DFT results

With DFT (r2SCAN), we obtain for zeta-Ti4N3 a root mean square Fermi velocity of 3.27 10⁵ m/s, an intraband plasma frequency for a-axis polarisation of 3.29 eV, a b-axis plasma frequency of 3.29 eV and a Drude plasma frequency for E ∥ c of 3.96 eV.
When Pb3(PO4)2 (trigonal high-pressure phase, R-3m) is measured, the bulk modulus is 43.93 GPa (298 K, fit to data at 1.8-6 GPa, extrapolated to zero pressure, compression). Calculations on Pb3(PO4)2 (C2/c) with DFT (r2SCAN) yield a linear pressure coefficient of Eg of 37.6 meV/GPa, a calculated volume deformation potential of the band gap aV of -1.46 eV, a calculated dE_g^dir/d ln V of -1.46 eV and a hydrostatic bulk modulus of 38.8 GPa.
Calculations on Ti3MnIr4 (P4/mmm) with DFT (r2SCAN) yield a μ_0M_s of 0.59 T and a spin polarization P at the Fermi energy of 22 %.
With hybrid DFT (HSE06), we obtain for Y2ScInN4 (P4mm) ((001)-plane biaxial strain: +2%) a calculated band gap of 1.5 eV.
Calculations on Mo3Mn3B8 (Pmm2) with DFT (r2SCAN) yield an elastic stiffness C44 of 193 GPa, an elastic stiffness C55 of 206 GPa and an elastic stiffness C66 of 216 GPa.
Calculations on Ag9Zn2In (P4/mmm) with DFT (r2SCAN) yield a CIE 1976 lightness of 93, a CIE a* of -2, a CIELAB yellow-blue coordinate b* of 5 and a C* of 5.
Calculations on InAl3P2Sb2 (Cm) ((001)-plane biaxial strain: -1%) with DFT-PBEsol yield a calculated band gap of 0.8 eV.
With DFT (r2SCAN), we obtain for CaCuZnAl3 (P-6m2) a compression modulus of 79 GPa.
Calculations on hole-type charge carriers in MgTe (F-43m) with HSE06 with spin–orbit coupling yield a max. power factor/τ (T = 300 K) of 8.3 ×10¹⁰ W/(m K² s), a max. power factor/τ (T = 600 K) of 25 ×10¹⁰ W/(m K² s) and a max. power factor/τ (T = 900 K) of 48 ×10¹⁰ W/(m K² s).
With DFT (r2SCAN), we obtain for ordered Ta0.1875Nb0.8125 (Amm2) a compression modulus of 180 GPa.
With DFT (r2SCAN), we obtain for Y5PdSe4 (C2/m) an average QTAIM atomic volume of Y of 16.1 Å^3, an average QTAIM atomic volume of Pd of 34.4 Å^3 and an average QTAIM atomic volume of Se of 31.9 Å^3.
With DFT (r2SCAN), we obtain for Am2Zr7O16 (R-3) a site-projected magnetic moment of Am of 6.14 μB.
With r²SCAN with HSE06 band edges, we obtain for the Zn vacancy in Zn4V2O9 (P2_1) (under growth conditions most conducive to the defect, on the 2a site at (0.26, 0.38, 0.74)) (remark: further charges may be stable) a defect formation energy of the +2 charge state for EF at the valence band edge of 2.56 eV, a defect formation energy of the +1 charge state for EF at the valence band edge of 3.39 eV, a defect formation energy of the 0 charge state for EF at the valence band edge of 4.03 eV and a defect formation energy of the -2 charge state for EF at the valence band edge of 6.17 eV.
Calculations on Li2TaNbSe4 (P-6m2) with r²SCAN with spin–orbit coupling yield an energy separation of the spin-split valence bands of 0.00 meV and a spin-splitting energy ΔE (CB) of 23 meV.
Calculations on NaAgRuF6 (P-31c) with DFT (r2SCAN) yield a Na-site Vzz of 0.57 ×10²¹ V/m², a sodium electric field gradient (EFG) asymmetry parameter of 0.01, an absolute value of eQV_zz/h at the sodium nucleus of 1.43 MHz, a highest Na NQR frequency of 0.713 MHz, an Ag-site Vzz of -2.52 ×10²¹ V/m² and a silver electric field gradient (EFG) asymmetry parameter of 0.64.
With DFT-PBEsol, we obtain for PdCo2Sn4 (R-3m) a compression modulus of 121 GPa.